Nb (Im-3m) by revPBE+D3 -> longitudinal speed of sound 5.05 km/s, transverse speed of sound 1.89 km/s, Debye temperature 241 K [lab value: longitudinal speed of sound = 5.03 km/s (ultrasonic), transverse speed of sound = 2092 m/s (293 K), Debye temperature = 277 K (low-temperature limit)]